crystal & symmetry & case & functional & remark & result \\
\hline
Au4Li4Ge & I4/mmm & - & DFT-LDA & - & average DOS within approximately ±0.2 eV of the Fermi level 0.301 states/eV per atom \\
GaLa$_{2}$Ca & Cmcm & - & r²SCAN & - & average Bader volume per Ca atom 19.0 Å3; average Bader volume per La atom 37.5 Å3; average Bader volume per Ga atom 38.8 Å3 \\
Bi$_{2}$Sr$_{3}$O & Pbam & - & r²SCAN+rVV10 & - & per-atom electron population of the occupied Bi(6s) states 1.8; occupied Bi 6s band centre relative to E$_{F}$ -10.75 eV; per-atom electron population of the occupied Bi(6p) states 4.4; occupied Bi 6p band centre relative to E$_{F}$ -2.13 eV; per-atom electron population of the occupied O(2p) states 5.4; occupied O 2p band centre relative to E$_{F}$ -3.02 eV \\
Y2BiO2 & I4/mmm & at 300 K & r²SCAN & - & phonon frequency below which 50% of the heat is carried 123 cm⁻¹; phonon frequency below which 90% of the heat is carried 469 cm⁻¹ \\
LaLiCs$_{2}$I$_{6}$ & P-3m1 & - & r²SCAN+rVV10 & - & iodine electric field gradient (V$_{zz}$) -5.46 ×10²¹ V/m²; (V$_{xx}$ − V$_{yy}$)/V$_{zz}$ at the I site 0.63; absolute value of the nuclear quadrupole coupling constant of iodine 90.8 MHz; highest pure quadrupole resonance frequency of iodine 25.5 MHz \\
SrEuNiO2Br2 & I4mm & - & r²SCAN+U & - & energy above the hull (EAH) 133 meV per atom; density ρ 5.92 g cm⁻³ \\
NiPO4 & Pnma & - & r²SCAN+U & may be too low, without LO-TO splitting & highest lattice vibrational frequency 1041 cm⁻¹ \\
I41/amd Sn(110) on Pnma Sb2Se3(100) & - & - & r²SCAN+rVV10 & - & shortest nearest-neighbour distance across the interface 2.78 Å; interface dipole potential 0.25 eV \\
MgZn3O4 & Cm & at 600 K & r²SCAN & - & a-axis κ$_{ph}$ within one 100 nm crystallite 7.3 W/m·K; κ$_{L}$ along b in a single 100 nm grain 9.4 W/m·K; intragranular κ$_{lat}$ along the c axis (grain size 100 nm) 6.9 W/m·K \\
Ta5Ru & C2/m & -0.5% biaxial strain in the (001) plane & WC & - & average DOS within approximately ±0.2 eV of the Fermi level 0.701 states/eV per atom \\
Fm-3m Pd (110)/F-43m ZnS (110) & - & - & r²SCAN+rVV10 & this method failed a lab check: work of separation & work of separation W$_{sep}$ 1.78 J m⁻² \\
Cu3AsS2Se2 & Fmm2 & +2.4% biaxial strain in the (100) plane, other dimensions held & CHGNet 0.3.0 (machine-learned potential) & - & energy difference ΔE with respect to the unstrained lattice 8.847 meV per atom; average in-plane normal stress (+ tensile, − compressive) 2.745 GPa \\
SnZnF$_{6}$ & Fm-3m & - & r²SCAN & - & density ρ 3.938 g cm⁻³; average distance from each atom to its closest neighbor 1.973 Å; a-axis lattice constant 7.952 Å; Zn-site bond length averaged over the 6 nearest neighbours 2.008 Å \\
AuEuSrSb & F-43m & Eu-151 Mossbauer data & r²SCAN+rVV10 & - & Eu Mössbauer shift δ (w.r.t. EuF$_{3}$) -10.1 mm/s; quadrupolar coupling constant at the Eu nucleus 0.00 mm/s \\
Pd$_{2}$PrO$_{4}$ & I4$_{1}$/a & - & r²SCAN & - & oxygen electric field gradient (V$_{zz}$) -9.27 ×10²¹ V/m²; (V$_{xx}$ − V$_{yy}$)/V$_{zz}$ at the O site 0.67; absolute value of the nuclear quadrupole coupling constant of oxygen 5.74 MHz; highest pure quadrupole resonance frequency of oxygen 1.60 MHz \\
SnVHf$_{10}$Sb$_{4}$ & I422 & - & r²SCAN & - & modulus of the V atomic spin moment with SO coupling 1.50 μ_B \\